Computed values

Ba2IrO3 [Immm] by r²SCAN => Ba 5d projected DOS at the Fermi level (states/eV per Ba atom) 0.040, Ir 5d projected DOS at the Fermi level (states/eV per Ir atom) 1.01, O 2p projected DOS at the Fermi level (states/eV per O atom) 0.16
La3TeO7 [Cmcm] by r²SCAN => La 5d projected DOS at the Fermi level (states/eV per La atom) 0.029, La 4f projected DOS at the Fermi level (states/eV per La atom) 0.015, Te 5s projected DOS at the Fermi level (states/eV per Te atom) 0.32, Te 5p projected DOS at the Fermi level (states/eV per Te atom) 0.039, O 2p projected DOS at the Fermi level (states/eV per O atom) 0.088
Pd4Pt4Sb [I4/mmm] by r²SCAN => Pd 4d projected DOS at the Fermi level (states/eV per Pd atom) 0.77, Pt 5d projected DOS at the Fermi level (states/eV per Pt atom) 1.06, Sb 5s projected DOS at the Fermi level (states/eV per Sb atom) 0.11, Sb 5p projected DOS at the Fermi level (states/eV per Sb atom) 0.16
Ni2Zn2Al [Imma] by r²SCAN => Ni 3d projected DOS at the Fermi level (states/eV per Ni atom) 0.50, Zn 3d projected DOS at the Fermi level (states/eV per Zn atom) 0.008, Al 3p projected DOS at the Fermi level (states/eV per Al atom) 0.41
CaAuInAl [Amm2] by r²SCAN => Ca 3d projected DOS at the Fermi level (states/eV per Ca atom) 0.31, Au 5d projected DOS at the Fermi level (states/eV per Au atom) 0.047, In 5s projected DOS at the Fermi level (states/eV per In atom) 0.033, In 5p projected DOS at the Fermi level (states/eV per In atom) 0.32, Al 3p projected DOS at the Fermi level (states/eV per Al atom) 0.25
TaNb2C3 [C2/m] by r²SCAN => Ta 5d projected DOS at the Fermi level (states/eV per Ta atom) 0.35, Nb 4d projected DOS at the Fermi level (states/eV per Nb atom) 0.51, C 2p projected DOS at the Fermi level (states/eV per C atom) 0.14
beta1-NiZn by r²SCAN => Ni 3d projected DOS at the Fermi level (states/eV per Ni atom) 0.56, Zn 3d projected DOS at the Fermi level (states/eV per Zn atom) 0.010
Zr4PtN2 [Cmcm] by r²SCAN => Zr 4d projected DOS at the Fermi level (states/eV per Zr atom) 0.62, Pt 5d projected DOS at the Fermi level (states/eV per Pt atom) 0.36, N 2p projected DOS at the Fermi level (states/eV per N atom) 0.092
SrLaTi2O6 [I-42m] by r2SCAN+U => Sr 4d projected DOS at the Fermi level (states/eV per Sr atom) 0.016, La 5d projected DOS at the Fermi level (states/eV per La atom) 0.049, La 4f projected DOS at the Fermi level (states/eV per La atom) 0.072, Ti 3d projected DOS at the Fermi level (states/eV per Ti atom) 0.80, O 2p projected DOS at the Fermi level (states/eV per O atom) 0.032
TiPd8Al2 [C2/m] by r²SCAN => Ti 3d projected DOS at the Fermi level (states/eV per Ti atom) 1.44, Pd 4d projected DOS at the Fermi level (states/eV per Pd atom) 0.25, Al 3p projected DOS at the Fermi level (states/eV per Al atom) 0.37
Ba6Ga2I3Br [C2/m] by r2SCAN+rVV10 => Ba 5d projected DOS at the Fermi level (states/eV per Ba atom) 0.47, Ga 4s projected DOS at the Fermi level (states/eV per Ga atom) 0.004, Ga 4p projected DOS at the Fermi level (states/eV per Ga atom) 0.75, I 5p projected DOS at the Fermi level (states/eV per I atom) 0.017, Br 4p projected DOS at the Fermi level (states/eV per Br atom) 0.012
Y2AgAu3 [P4mm] by r²SCAN => Y 4d projected DOS at the Fermi level (states/eV per Y atom) 0.57, Ag 4d projected DOS at the Fermi level (states/eV per Ag atom) 0.020, Au 5d projected DOS at the Fermi level (states/eV per Au atom) 0.034
AgZn6Ga12 [R-3] by r²SCAN => Ag 4d projected DOS at the Fermi level (states/eV per Ag atom) 0.055, Zn 3d projected DOS at the Fermi level (states/eV per Zn atom) 0.012, Ga 4s projected DOS at the Fermi level (states/eV per Ga atom) 0.080, Ga 4p projected DOS at the Fermi level (states/eV per Ga atom) 0.28
TaVMoO6 [P-31c] by r2SCAN+U => Ta 5d projected DOS at the Fermi level (states/eV per Ta atom) 0.006, V 3d projected DOS at the Fermi level (states/eV per V atom) 0.15, Mo 4d projected DOS at the Fermi level (states/eV per Mo atom) 0.030, O 2p projected DOS at the Fermi level (states/eV per O atom) 0.015
TaNb14W [Cmmm] by r²SCAN => Ta 5d projected DOS at the Fermi level (states/eV per Ta atom) 1.19, Nb 4d projected DOS at the Fermi level (states/eV per Nb atom) 1.12, W 5d projected DOS at the Fermi level (states/eV per W atom) 0.71
Mg5RhPd4 [P4/mmm] by r²SCAN => Rh 4d projected DOS at the Fermi level (states/eV per Rh atom) 0.23, Pd 4d projected DOS at the Fermi level (states/eV per Pd atom) 0.13
La3Pt8Zn [R3m] by r²SCAN => La 5d projected DOS at the Fermi level (states/eV per La atom) 0.35, La 4f projected DOS at the Fermi level (states/eV per La atom) 0.053, Pt 5d projected DOS at the Fermi level (states/eV per Pt atom) 0.29, Zn 3d projected DOS at the Fermi level (states/eV per Zn atom) 0.003
Sc4Ir2CuZn [R-3m] by r²SCAN => Sc 3d projected DOS at the Fermi level (states/eV per Sc atom) 0.57, Ir 5d projected DOS at the Fermi level (states/eV per Ir atom) 0.35, Cu 3d projected DOS at the Fermi level (states/eV per Cu atom) 0.16, Zn 3d projected DOS at the Fermi level (states/eV per Zn atom) 0.013
Ag8Ge [I4/mmm] by r²SCAN => Ag 4d projected DOS at the Fermi level (states/eV per Ag atom) 0.041, Ge 4s projected DOS at the Fermi level (states/eV per Ge atom) 0.058, Ge 4p projected DOS at the Fermi level (states/eV per Ge atom) 0.64
Sc5MnPt6 [Immm] by r²SCAN => Sc 3d projected DOS at the Fermi level (states/eV per Sc atom) 0.48, Mn 3d projected DOS at the Fermi level (states/eV per Mn atom) 0.18, Pt 5d projected DOS at the Fermi level (states/eV per Pt atom) 0.22
Ti5Pd6Al [Immm] by r²SCAN => Ti 3d projected DOS at the Fermi level (states/eV per Ti atom) 1.19, Pd 4d projected DOS at the Fermi level (states/eV per Pd atom) 0.34, Al 3p projected DOS at the Fermi level (states/eV per Al atom) 0.33
Zr3Fe [Immm] by r²SCAN => Zr 4d projected DOS at the Fermi level (states/eV per Zr atom) 0.85, Fe 3d projected DOS at the Fermi level (states/eV per Fe atom) 0.45
HfZr2Ni4As4 [Pm] by r²SCAN => Hf 5d projected DOS at the Fermi level (states/eV per Hf atom) 0.24, Zr 4d projected DOS at the Fermi level (states/eV per Zr atom) 0.29, Ni 3d projected DOS at the Fermi level (states/eV per Ni atom) 0.20, As 4s projected DOS at the Fermi level (states/eV per As atom) 0.006, As 4p projected DOS at the Fermi level (states/eV per As atom) 0.076
La2Co4AlGe3 [P-4m2] by r²SCAN => La 5d projected DOS at the Fermi level (states/eV per La atom) 0.63, La 4f projected DOS at the Fermi level (states/eV per La atom) 0.093, Co 3d projected DOS at the Fermi level (states/eV per Co atom) 0.82, Al 3p projected DOS at the Fermi level (states/eV per Al atom) 0.46, Ge 4s projected DOS at the Fermi level (states/eV per Ge atom) 0.028, Ge 4p projected DOS at the Fermi level (states/eV per Ge atom) 0.29